Computed values

[MACE-MPA-0 (machine-learned potential)] α-GaPO4 [P3_121]: volume of the unit cell (Z = 3) = 248.0 Å³
[r2SCAN+U] Sr2MnRhO6 [I4/m]: volume of the unit cell (Z = 2) = 231.8 Å³
[r2SCAN+rVV10] YScSb2 [R-3m]: volume of the unit cell (hexagonal axes) = 327.7 Å³, number of atoms in the cell = 12, volume per atom = 27.31 Å³
[rVV10] B2 LaMg [Pm-3m]: volume of the unit cell = 62.24 Å³, number of atoms in the cell = 2, volume per atom = 31.12 Å³
[rev-vdW-DF2] LuScN2 [P4/mmm]: volume of the unit cell (Z = 1) = 49.23 Å³
[r2SCAN+U] AgCoRhF6 [P312]: volume of the unit cell (9 atoms) = 126.8 Å³, volume per atom = 14.09 Å³
[r²SCAN] Co3Zn2 [P4_12_12]: volume of the unit cell (Z = 4) = 239.8 Å³
[SevenNet-l3i5 (machine-learned potential)] Nb2Pt [P4/nmm]: volume of the unit cell = 105.7 Å³, number of atoms in the cell = 6
[HSE06] Ir5PtIn3GeS4 [P2]: volume of the unit cell = 248.8 Å³, number of atoms in the cell = 14
[r2SCAN+U] Fe6Ti4O15 [P-1]: volume of the unit cell (Z = 2) = 525.5 Å³
[r²SCAN] SrCaTeO5 [P1]: volume of the unit cell (Z = 1) = 126.4 Å³
[rVV10] orthorhombic Cd2SnO4: volume of the unit cell = 186.6 Å³, number of formula units Z = 2
[EAM (force field)] Cu3Al [Pmmn] (remark: doubtful: it relaxed to a cell whose proportions differ from the given one's by over 8%): volume of the unit cell (8 atoms) = 93.55 Å³, volume per atom = 11.69 Å³
[r2SCAN+rVV10] Co2HfSi2 [I4/mmm]: volume of the unit cell = 129.8 Å³, number of atoms in the cell = 10
[GAM] Mg4Se3S [P-43m]: volume of the unit cell = 210.2 Å³, number of formula units Z = 1
[LDA] HfTaC2 [P4/mmm]: volume of the unit cell (4 atoms) = 45.20 Å³, volume per atom = 11.30 Å³
[r2SCAN+rVV10] CuCrP2S6 [C2/c]: volume of the unit cell (40 atoms) = 762.0 Å³
[BLYP] cubic NaClO3: volume of the unit cell (Z = 4) = 310.0 Å³
[r²SCAN] Hf5SiN3 [P63mc]: volume of the unit cell (18 atoms) = 256.5 Å³, volume per atom = 14.25 Å³
[GGA-PBEsol] Ga2PAs [P21/m]: volume of the unit cell = 172.4 Å³, number of atoms in the cell = 8
[r²SCAN] Sr2Pd3H9 [P4/mmm]: volume of the unit cell (14 atoms) = 151.9 Å³
[r²SCAN] Cu6GaAl [P-6m2]: volume of the unit cell (8 atoms) = 96.48 Å³
[r²SCAN] MgZnSn [F-43m]: volume of the unit cell (Z = 4) = 259.3 Å³, volume per atom = 21.61 Å³
[r2SCAN+rVV10] BaSnS2 [P21/c]: volume of the unit cell (16 atoms) = 460.8 Å³
[PET-OMAD-S (machine-learned potential)] CO2 [I-4m2]: volume of the unit cell = 192.9 Å³, number of formula units Z = 8
[r²SCAN] ordered Hf0.5Zr0.5Mo2 [F-43m]: volume of the unit cell (24 atoms) = 434.1 Å³
[r2SCAN+rVV10] KCuSc2Te4 [P2/m]: volume of the unit cell = 455.0 Å³, number of atoms in the cell = 16
[LDA] PtGa [P2_13]: volume of the unit cell = 115.1 Å³, number of atoms in the cell = 8
[r²SCAN] shandite Ni3Sn2S2: volume of the unit cell (hexagonal axes) = 342.3 Å³, number of formula units Z = 3
[PET-OMat-S (machine-learned potential)] RhCu2Al [F-43m]: volume of the unit cell (16 atoms) = 206.7 Å³, volume per atom = 12.92 Å³
[r²SCAN] Sc2FeC2 [C2/m]: volume of the unit cell = 267.6 Å³, number of formula units Z = 4, volume per atom = 13.38 Å³
[GGA-PBEsol] IrAl3 [P6_3/mmc]: volume of the unit cell (Z = 2) = 122.0 Å³, volume per atom = 15.25 Å³